Calculated properties

When ordered In$_{0.5}$Al$_{0.5}$N (space group I$\bar{4}$2d) is calculated with PET-OMAD-S (machine-learned potential), the volume of the unit cell (16 atoms) is 203.8 Å³ and the volume per atom is 12.74 Å³.

When α-Mg$_{2}$O$_{7}$V$_{2}$ is calculated with r2SCAN+rVV10, the unit cell volume (44 atoms) is 508.6 Å³ and the volume per atom is 11.56 Å³.

We ran PET-OMAD-S (machine-learned potential) on In2Sn7 (space group P-31m) and found that its unit-cell volume (Z = 1) is 235.3 Å³.

We ran GGA-PBE on Au and found that its unit-cell volume (4 atoms) is 71.63 Å³.

When SrCaAl4Pt2Pb2 (space group Amm2) is calculated with rev-vdW-DF2, the unit cell volume is 460.0 Å³ and the number of formula units Z is 2.

We ran r²SCAN on AlLa$_{3}$Pd$_{12}$ (space group P4/mmm) and found that its volume of the conventional unit cell is 281.1 Å³ and its number of atoms in the cell is 16.

When BiHf$_{2}$SbZn$_{2}$ (space group Imma) is calculated with PET-OMAD-S (machine-learned potential), the cell volume V is 508.1 Å³, the number of formula units Z is 4 and the volume per atom is 21.17 Å³.

We ran GGA-PBEsol on Pd (space group R$\bar{3}$m) and found that its unit-cell volume (hexagonal axes, 9 atoms) is 131.9 Å³.

We ran PET-OMAD-S (machine-learned potential) on LaRu$_{2}$Si$_{2}$ (space group Fmmm) and found that its unit cell volume (Z = 4) is 347.6 Å³ and its volume per atom is 17.38 Å³.

When As$_{2}$In$_{3}$Sb (space group I$\bar{4}$m2) is calculated with GGA-PBEsol, the unit cell volume is 363.2 Å³, the number of atoms in the cell is 12 and the volume per atom is 30.27 Å³.

When Y4RuIn (space group F-43m) is calculated with r²SCAN, the unit cell volume (Z = 16) is 2544 Å³.

We ran r²SCAN on L12 FeNi$_{3}$ and found that its unit cell volume (Z = 1) is 43.40 Å³ and its volume per atom is 10.85 Å³.